{"formula": "Hf1 P4 S12", "sg": "No. 88", "case": "temperature: 300 K", "xc": "r²SCAN", "lattice thermal conductivity [W/(m K)]": 0.63, "isotopically pure lattice thermal conductivity [W/(m K)]": 0.63, "lattice thermal conductivity in 100 nm grains [W/(m K)]": 0.57, "lattice thermal diffusivity [mm²/s]": 0.43, "isochoric heat capacity [MJ/(m³ K)]": 1.47, "heat capacity weighted anharmonic linewidth percent of frequency": 3.4}
{"formula": "tetragonal ADA (NH6AsO4)", "xc": "rev-vdW-DF2", "calculated least direct gap [eV]": 4.32}
{"formula": "Ga4Se3S", "sg": "P63mc", "case": "+2.4% uniaxial strain along [1-100], other dimensions held", "xc": "rev-vdW-DF2", "hole mass (harmonic mean over directions) [m_e]": 0.225, "energy relative to the unstrained cell [meV/atom]": 3.581, "uniaxial stress, positive in tension [GPa]": 2.121}
{"formula": "orthorhombic In2Mo3O12", "case": "F interstitial", "xc": "r²SCAN", "binding energy of one added F atom [eV]": 0.67, "volume that one added F atom takes up [Å³]": -27.4, "change of the cell's net moment with one F atom added [μB]": 1}
{"formula": "O6 Pa1 Sc1 Sr2", "sg": "No. 14", "xc": "r2SCAN shifted to the HSE06 gap", "onset of direct absorption at 1 per μm [eV]": 5.94, "calculated onset above band gap [eV]": 0.52, "onset of direct absorption at 10 per μm [eV]": 6.27, "direct absorption at 589 nm [per μm]": 0.00, "efficiency of an ideal solar cell 0.5 μm thick by direct absorption [%]": 0.0}
{"formula": "Mg1 O4 V2", "sg": "No. 74", "case": "N at the O position (next to 2 Mg and 2 V), site fraction 1/16", "xc": "r2SCAN+D3(BJ)", "density of states within about 0.4 eV of the Fermi level [states/eV per atom]": 0.301, "spin polarisation near the Fermi level [%]": 99.94, "net spin moment of the cell [μB]": 15, "largest spin moment on one atom [μB]": 1.808}
{"formula": "Cl4 Ga1 Se1 Ta1", "sg": "No. 5", "xc": "HSE06", "calculated smallest direct gap [eV]": 2.689}
{"formula": "CaSc2Te4", "sg": "P2/m", "xc": "r2SCAN and r2SCAN+rVV10", "highest polar longitudinal frequency [cm-1]": 265}
{"formula": "Sc3IrO", "sg": "R-3c", "xc": "r²SCAN", "interband ε2 (0.5 eV)": 33, "interband ε2 (0.75 eV)": 25, "interband ε2 (1 eV)": 22, "interband ε2 (1.25 eV)": 19, "interband ε2 (1.5 eV)": 12, "interband ε2 (2 eV)": 9.6}
{"formula": "B2 Be1 Ca1 O5", "sg": "No. 14", "xc": "HSE06", "electronic permittivity": 2.84, "refractive index": 1.69, "birefringence": 0.029, "reflectance below the gap": 0.065, "electronic polarisability [Å³ per formula unit]": 7.44}
{"formula": "Ce1 Pd2 Si2", "sg": "No. 139", "xc": "r²SCAN", "permittivity at 633 nm (ε1)": -7.6, "permittivity at 633 nm (ε2)": 14}
{"formula": "β-Ga2O3", "sg": "No. 12", "case": "pair made of the H interstitial and S at the O position", "xc": "HSE06", "binding energy (positive if they attract) (S_O(+2) + H_i(+1) → S_O–H_i(+3)) [eV]": -0.52, "binding energy (positive if they attract) (S_O(0) + H_i(+1) → S_O–H_i(+1)) [eV]": 0.00}
{"formula": "Mg1 Pt1 Sr1", "sg": "No. 189", "xc": "r²SCAN", "mean interband ε2 from 800 to 2500 nm": 32}
{"formula": "PbSiGe2", "sg": "C2/m", "xc": "r²SCAN", "lattice constant a [Å]": 13.98, "lattice constant b [Å]": 4.145, "lattice constant c [Å]": 7.301, "density [g/cm³]": 6.057, "mean distance to the nearest neighbour [Å]": 2.484, "β of the conventional cell [°]": 99.51}
{"formula": "F6 Ge1 Tl2", "sg": "No. 164", "xc": "r²SCAN", "electron mass (in the ab plane) [m_e]": 0.51, "electron mass (along c) [m_e]": 0.69}
{"formula": "Ge1 Se1", "sg": "No. 166", "xc": "r2SCAN+D4", "barrier to sliding [meV/Å²]": 1.24}
{"formula": "In1 Se1", "sg": "No. 12", "case": "biaxial ε∥ = -1%, (100) plane", "xc": "HSE06+D3", "lattice constant a [Å]": 11.57, "lattice constant b [Å]": 4.033, "lattice constant c [Å]": 5.057, "density [g/cm³]": 5.803, "mean distance to the nearest neighbour [Å]": 2.658, "shortest distance from Se to its first shell of neighbours [Å]": 2.658, "lab value": "unstrained In1 Se1 (phase not stated): density 5.55 g/cm³"}
{"formula": "WMoTe2Se2", "sg": "P-6m2", "xc": "r2SCAN+rVV10", "bulk over shear modulus": 1.35, "longitudinal sound speed [km/s]": 3.30, "transverse sound speed [km/s]": 2.01, "mean sound speed [km/s]": 2.22, "Debye temperature [K]": 233, "minimum lattice thermal conductivity [W/(m K)]": 0.50}
{"formula": "Al2 Ga3 In1 P6", "sg": "No. 5", "case": "(100) slab, 5.9-Å-thick slab", "xc": "MACE-MPA-0 (machine-learned potential)", "surface energy [J/m²]": 0.74}
{"formula": "1T-TiS2", "xc": "r2SCAN+D3(BJ)", "remark": "without LO-TO splitting", "highest zone-center phonon [cm⁻¹]": 380}
{"formula": "Al3 In2 P3 Sb2", "sg": "No. 160", "case": "(11-20) slab, 4.2-Å-thick slab", "xc": "LDA", "surface electron affinity [eV]": 3.92}
{"formula": "Al5 As1 N2 P1 Sb1", "sg": "No. 8", "xc": "optB88-vdW", "remark": "doubtful: it includes the strain energy of another functional's geometry", "energy of mixing from Al5N2PAs2 and Al5N2PSb2 in the Imm2 structure [meV/atom]": 20.13}
{"formula": "1T-NbS2", "sg": "No. 164", "case": "-1% uniaxial deformation along [11-20]", "xc": "MVS", "density of states within about 0.2 eV of the Fermi level [states/eV per atom]": 0.581, "mean Fermi velocity [10⁵ m/s]": 4.620}
{"formula": "Cs2 F6 K1 Tl1", "sg": "No. 12", "xc": "r²SCAN", "mean Bader basin volume (Cs) [Å³]": 36.3, "mean Bader basin volume (K) [Å³]": 18.0, "mean Bader basin volume (Tl) [Å³]": 14.7, "mean Bader basin volume (F) [Å³]": 17.0}
{"formula": "VSe4", "sg": "C2/c", "xc": "r2SCAN+rVV10 and HSE06", "strongest infrared line [cm-1]": 292, "strongest infrared line's intensity [km/mol]": 109, "total infrared intensity [km/mol]": 145, "highest polar longitudinal frequency [cm-1]": 345}
{"formula": "La4YN5", "sg": "I4", "xc": "r²SCAN", "electron density of states mass [m_e]": 0.39, "effective density of conduction states at 300 K [per cm³]": 6.1e+18, "distance to the next conduction band [eV]": 1.00, "hole mass [m_e]": 0.92, "hole density of states mass [m_e]": 2.9, "effective density of valence states at 300 K [per cm³]": 1.3e+20}
{"formula": "Al3BP3Sb", "sg": "Pmm2", "case": "on the lattice of Al3BP3As", "xc": "r2SCAN+D3(BJ)", "density of states within about 0.4 eV of the Fermi level [states/eV per atom]": 0.072}
{"formula": "La6 O12 Ta1", "sg": "No. 148", "case": "(21-31) slab, O termination above O and 2 O", "xc": "r²SCAN", "outer atoms move out from slab middle (O) [Å]": -0.36}
{"formula": "S2 Ti1 V1", "sg": "No. 51", "xc": "r²SCAN", "interband ε2 (0.5 eV)": 23, "interband ε2 (0.75 eV)": 17, "interband ε2 (1 eV)": 21, "interband ε2 (1.25 eV)": 15, "interband ε2 (1.5 eV)": 12, "interband ε2 (2 eV)": 13}
{"formula": "Ag1 Co2 Hf2", "sg": "No. 127", "xc": "r2SCAN + spin-orbit coupling", "orbital moments (spins along c, Co) [μB]": 0.063, "orbital moments (spins along a, Hf) [μB]": -0.002, "orbital moments (spins along a, Co) [μB]": 0.064}
{"formula": "Mg1 O16 Sb8 Zn3", "sg": "No. 21", "xc": "r2SCAN+rVV10", "density [g/cm³]": 5.67, "energy above competing phases [meV/atom]": 0, "cohesive energy [eV/atom]": 4.30}
{"formula": "F6 Ge1 Mg1", "sg": "No. 149", "xc": "r²SCAN", "formation energy [eV per atom]": -3.12}